| Compound | Symmetry | System | Functional | Result |
|---|---|---|---|---|
| V2ZnN | R-3m | - | HSE12s | DOS within ~0.2 eV of E<sub>F</sub> 0.441 states/eV per atom; mean magnitude of the group velocity on the Fermi surface 4.196 10⁵ m/s |
| Au | - | -1.5% equibiaxial strain in (111) | r²SCAN | DOS within ~0.2 eV of E<sub>F</sub> 0.270 states/eV per atom; mean magnitude of the group velocity on the Fermi surface 14.26 10⁵ m/s; mean in-plane stress (negative in compression) -2.079 GPa |